DFT results

r2SCAN with spin–orbit coupling gives electrons in CaGa2 (P63/mmc) (remark: The undoped crystal's own electrons and holes change the coefficient by 10 μV/K or more up to 10²¹ per cm³ at 300 K, up to 10²¹ at 600 K and up to 10²¹ at 900 K, and the second set's often at heavier doping and lower temperature too. Those values hang on the overlap, and on giving electrons and holes the same relaxation time. r2SCAN can close a real gap. HSE06 gives these bands no gap) a Seebeck coefficient at 900 K (doping 1e+18 per cm³) of -36 μV/K, a Seebeck coefficient at 900 K (doping 1e+19 per cm³) of -37 μV/K, a Seebeck coefficient at 900 K (doping 1e+20 per cm³) of -41 μV/K and a Seebeck coefficient at 900 K (doping 1e+21 per cm³) of -59 μV/K.

r2SCAN+rVV10 gives MnNaCsS₃ (Cmcm) a volume of 25.0 Å³ per atom.

DFT (r2SCAN) predicts that InAgSc₂ (Fm-3m) (remark: metallic, and in good metals electrons carry most of the heat) has a bulk over shear modulus of 2.04, a longitudinal sound speed of 4.70 km/s, a transverse sound speed of 2.56 km/s, a mean sound speed of 2.86 km/s, a Debye temperature of 307 K and a minimum lattice thermal conductivity of 0.71 W/(m K).

r2SCAN with spin–orbit coupling gives LuLi₃As₂ (P-3m1) a valence spin splitting of 0.00 meV, a valence spin splitting coefficient α of 0.00 eV Å, a conduction spin splitting of 0.00 meV and a conduction spin splitting coefficient α of 0.00 eV Å.

DFT (r2SCAN) predicts that La2WO6 (Pmn21) has a rms displacement along one axis at 0 K (La) of 0.034 Å, a rms displacement along one axis at 0 K (W) of 0.028 Å and a rms displacement along one axis at 0 K (O) of 0.060 Å.

DFT (r2SCAN) gives Cd₃NaRb₄F₁₂ (Im-3m) a magnetic moment of 0.05 μB per atom.

r2SCAN+rVV10 predicts that C3H4LiN7O (P-1) has a bulk modulus of 33 GPa.

r2SCAN with HSE06 band edges gives N_{O} in Ga₄BaO₇ (Pmn2₁) (site 4b at 0.23 0.85 0.36) a zero phonon line (electron capture at charge 0) of 2.53 eV, a relaxation energy (electron capture at charge 0) of 1.34 eV, a mean phonon energy (electron capture at charge 0) of 49 meV, a lower bound on the Huang Rhys factor (electron capture at charge 0) of 27.2, a classical barrier to nonradiative capture (electron capture at charge 0) of 0.26 eV and an emission peak if radiative (electron capture at charge 0) of 1.19 eV.